{"compound": "Sc2Zr6AsP3", "space_group": "Amm2", "method": "r2SCAN", "volume of the conventional unit cell [Å³]": 452.5, "number of formula units Z": 2}
{"compound": "Sr2ZnO2Se", "space_group": "R3m", "method": "r2SCAN", "volume of the conventional unit cell (hexagonal axes, 18 atoms) [Å³]": 353.3}
{"compound": "wurtzite ZnS", "method": "r2SCAN", "volume of the conventional unit cell [Å³]": 78.36, "number of atoms in the cell": 4, "volume per atom [Å³]": 19.59}
{"compound": "BaPdZn2", "space_group": "R3m", "method": "r2SCAN", "volume of the conventional unit cell (hexagonal axes) [Å³]": 291.9, "number of formula units Z": 3}
{"compound": "RbThReN4", "space_group": "P21/m", "method": "r2SCAN", "volume of the conventional unit cell (14 atoms) [Å³]": 285.0, "volume per atom [Å³]": 20.36}
{"compound": "Y3Zn2Ga", "space_group": "P-3m1", "method": "SevenNet-0 (machine-learned potential)", "volume of the conventional unit cell (6 atoms) [Å³]": 137.8}
{"compound": "SnSi6Ge7", "space_group": "R3", "method": "PET-OMat-S (machine-learned potential)", "volume of the conventional unit cell (hexagonal axes, Z = 3) [Å³]": 960.4}
{"compound": "Mg7SBr12", "space_group": "R-3", "method": "r²SCAN+rVV10", "volume of the conventional unit cell (hexagonal axes) [Å³]": 1519, "number of formula units Z": 3}